Crystal	Symmetry	Method	Remark	Result
SnGe2Se3	P3m1, no. 156	DFT (PBEsol)	-	cell volume 139.1 Å³; number of atoms in the cell 6
Fe3Ni	P2/m, no. 10	DFT (PBEsol)	-	volume of the conventional unit cell 44.52 Å³; number of formula units Z 1; volume per atom 11.13 Å³
Ba2HgAs2	Pmmn, no. 59	r2SCAN meta-GGA	-	volume of the unit cell (Z = 2) 328.4 Å³
Mg2Sn2GeO8	C2/m	rigid-ion Morse (force field)	-	cell volume V (26 atoms) 307.4 Å³; volume per atom 11.82 Å³
W2CSi	Pmm2, no. 25	DFT (PBE)	-	volume of the unit cell (Z = 1) 53.11 Å³
Hf2NbMoC4	R3m, no. 160	PET-OMat-S (machine-learned potential)	-	cell volume V (hexagonal axes, Z = 3) 279.9 Å³
Cs4SnTe4	P-43n, no. 218	r2SCAN+rVV10	-	conventional cell volume (Z = 8) 3627 Å³
ScSb3Se2Te4	R3m, no. 160	rVV10	-	unit cell volume (hexagonal axes) 935.1 Å³; number of formula units Z 3; volume per atom 31.17 Å³
TiNbGa6	P4/mmm	r2SCAN+rVV10	-	unit-cell volume (8 atoms) 123.2 Å³
Sn3Zn2SeSTe3	Cm, no. 8	DFT (PBEsol)	-	unit-cell volume (20 atoms) 574.2 Å³; volume per atom 28.71 Å³
Sr2Ca2SiGe	Imma, no. 74	CHGNet 0.3.0+D3(BJ) (machine-learned potential)	doubtful: it relaxed to a cell whose proportions differ from the given one's by over 8%	unit cell volume 727.0 Å³; number of formula units Z 4
Ga2Al2As3Sb	Cmm2, no. 35	PET-OMAD-S (machine-learned potential)	-	volume of the unit cell (16 atoms) 388.4 Å³; volume per atom 24.28 Å³